K2ThCl4IBr [Cm] by DFT-PBEsol (remark: without LO-TO splitting) → highest-frequency Γ mode without LO–TO splitting 290 cm⁻¹
LaPd3Ge [Cmcm] by DFT-r2SCAN → C11 194 GPa, C12 104 GPa, C13 83.0 GPa, C22 168 GPa, C23 106 GPa, C33 148 GPa
CeThO4 [R-3m] by DFT-HSE06 → volume 13.8 Å3/atom
Na2Zn3(SeO3)4·2H2O [C2/c] by r²SCAN+rVV10 → m* of holes at 2° from the a-axis 3.5 m0, hole eff. mass (b direction) 4.5 m0, hole effective mass at 2° from the normal to the ab plane 24 m0
La19.5Nb14.7O65.9 glass by DFT-r2SCAN (remark: a learned potential made the glass) → static relative permittivity 22.5
La2Si2O7 [P1], C on O's site, site 1a at 0.56 0.63 0.11 by DFT-HSE06 → E(4+/2+) - E_VBM 1.25 eV, E_CBM - E(4+/2+) 4.91 eV, E(2+/+) - E_VBM 2.78 eV, E_CBM - E(2+/+) 3.38 eV, E(-/2-) - E_VBM 3.82 eV, E_CBM - E(-/2-) 2.34 eV
KNa2YSi6O15 [Imma], at 600 K by DFT-r2SCAN → phonon frequency at which cumulative κ_lat reaches 50% of the total 53 cm⁻¹
CoHgC4N4Se3S [P1] by PBEsol+SOC → net magnetization 0.21 μB per atom
MnFeAl2 [Cmmm] by DFT-r2SCAN → shear modulus μ 80.2 GPa, Young's modulus E 197 GPa, Poisson ratio (ν) 0.23, mass density 5.11 g/cc, bulk modulus of elasticity 119 GPa, universal elastic anisotropy index 1.4
C8H7BrO3 [P21/c] by r²SCAN+rVV10 → C 2p orbital occupancy per atom 2.6, barycentre of the filled part of the C 2p band referenced to the valence band edge Ev -5.25 eV, H 1s orbital occupancy per atom 0.6, barycentre of the filled part of the H 1s band referenced to the valence band edge Ev -5.93 eV, O 2p orbital occupancy per atom 4.5, barycentre of the filled part of the O 2p band referenced to the valence band edge Ev -4.51 eV
LaPt2Au10 [Fmmm] by DFT-r2SCAN → calculated band gap including spin-orbit coupling 0.00 eV
La2HBr3 [C2/m] by r²SCAN+rVV10 → energy above the hull (EAH) 53 meV/atom, cohesion energy 4.25 eV atom⁻¹, mass density 5.05 g/cc
BeCu2SnSe2S2 [C2] by r²SCAN-L → formation energy -0.52 eV atom⁻¹
Ag3Zn6Ga2BO12 [I222], (010)-plane biaxial strain: +2.25%, cell clamped out of plane by SOGGA11 (remark: doubtful: the gap is so narrow that the bands may be crossed or inverted) → calculated smallest valence-to-conduction band gap at the same k-point 0.140 eV
ZrAu4 [I4/m] by DFT-r2SCAN → ħω_p (intraband, unscreened) 3.74 eV, lowest of the three principal unscreened plasma energies 3.34 eV, energy of the lowest plasmon mode 11.74 eV, plasmonic quality factor −ε1/ε2 at 633 nm 0.06, solar absorptance of an opaque sample 44 %, light transmittance τv of a 10 nm layer 23 %
MgTi2NiIr2Al2 [P-4m2] by DFT-r2SCAN → C11 333 GPa, C12 62.8 GPa, C13 151 GPa, C33 234 GPa, C44 134 GPa, C66 46.2 GPa